DFT results

Ta5Nb2W (Pbam) was studied in r²SCAN, where its energy above the convex hull equals 64 meV per atom, its cohesive energy equals 7.55 eV atom⁻¹, its Fermi-level density of states equals 0.97 per eV per atom, its Sommerfeld constant without mass enhancement equals 18.40 mJ/(mol K²), its density equals 14.82 g/cc and its SOC-corrected formation energy equals 0.028 eV atom⁻¹.